DFT results

| Formula | Symmetry | Functional | Remark | Result |
|---|---|---|---|---|
| hexagonal ordered Mg0.5Zn1.5Pt | P6/mmm, no. 191 | HISS | - | volume of the conventional unit cell 97.55 Å³; number of atoms in the cell 6; volume per atom 16.26 Å³ |
| orthorhombic ordered Cs0.5Rb0.5Cl | Pmma, no. 51 | r2SCAN+rVV10 | - | volume of the unit cell (8 atoms) 254.7 Å³ |
| orthorhombic HfReSi2 | Pbam, no. 55 | r²SCAN | - | cell volume 738.7 Å³; number of atoms in the cell 48; volume per atom 15.39 Å³ |
| tetragonal ZrVW2 | P4/mmm, no. 123 | r²SCAN | - | volume of the conventional unit cell (4 atoms) 66.40 Å³ |
| tetragonal Ti4NiRu | P4/mmm, no. 123 | r²SCAN | - | conventional cell volume 88.80 Å³; number of atoms in the cell 6; volume per atom 14.80 Å³ |
| orthorhombic Tb2Ir3Ge5 | Ibam, no. 72 | r²SCAN | - | unit cell volume 717.6 Å³; number of atoms in the cell 40; volume per atom 17.94 Å³ |
| orthorhombic Pb2HgSSe2 | Imm2, no. 44 | PET-MAD-S 1.6 (machine-learned potential) | - | unit cell volume (Z = 2) 320.2 Å³ |
| MoSi2-type Ti2Zn | I4/mmm, no. 139 | HSE06 | - | volume of the unit cell 96.99 Å³; number of atoms in the cell 6; volume per atom 16.17 Å³ |
| orthorhombic Ti2VB3 | Cmcm, no. 63 | r²SCAN | - | volume of the unit cell 240.2 Å³; number of atoms in the cell 24 |
| cubic nickel monosilicide (NiSi) | Fm-3m, no. 225 | PBEsol | - | cell volume 102.8 Å³; number of atoms in the cell 8; volume per atom 12.84 Å³ |
| tetragonal Rb2VF4 | I4/mmm, no. 139 | HSE06 | - | cell volume (Z = 2) 244.7 Å³ |
| cubic gallium(II) sulfide (GaS) | Fm-3m, no. 225 | LDA | - | unit cell volume (Z = 4) 135.3 Å³ |
| Sc4ZrS | C2/c | r²SCAN | - | cell volume V (24 atoms) 554.1 Å³ |
| monoclinic SrTi(AsO4)2 | C2/m, no. 12 | r²SCAN | - | cell volume 332.6 Å³; number of atoms in the cell 24 |
| tetragonal VZnAl2 | P4/mmm, no. 123 | r²SCAN | - | unit-cell volume 57.72 Å³; number of atoms in the cell 4; volume per atom 14.43 Å³ |
| monoclinic KNiSnO4 | C2, no. 5 | r²SCAN | - | unit cell volume (Z = 4) 403.2 Å³; volume per atom 14.40 Å³ |
| Mg5Zn3SSe7 | R3m | PBEsol | - | volume of the conventional unit cell (hexagonal axes, 48 atoms) 1163 Å³; volume per atom 24.22 Å³ |
| tetragonal Ga3N2As | I-4m2, no. 119 | LDA | - | cell volume V 172.2 Å³; number of formula units Z 2 |
| orthorhombic CdRu2P | Cmcm, no. 63 | r²SCAN | - | cell volume 244.8 Å³; number of atoms in the cell 16 |
| KB6 | Pm-3m | r2SCAN0 | - | cell volume V 74.06 Å³; number of atoms in the cell 7 |
| MnPb4 | Fmmm | r²SCAN | not the ground state | unit cell volume (Z = 4) 593.8 Å³ |
| ReNiSn | F-43m | r²SCAN | - | conventional cell volume (12 atoms) 205.7 Å³ |
| trigonal RuNi | P3m1, no. 156 | PBE | - | unit cell volume (Z = 3) 75.22 Å³; volume per atom 12.54 Å³ |
| monoclinic HgB2S4 | P2_1/c, no. 14 | r2SCAN+rVV10 | - | volume of the conventional unit cell (Z = 2) 287.8 Å³ |